Calculated properties

O_Se in pyrite-type MgSe2 in Pa-3, cubic was studied in r²SCAN with HSE06 band edges, where its unpaired electrons (charge 0) equals 0.00, its unpaired electrons (charge -1) equals 1 and its unpaired electrons (charge -2) equals 0.00. Within r²SCAN+rVV10, trigonal Cl6PdRbSc in P312, trigonal is found to have a magnetisation of 0.089 T.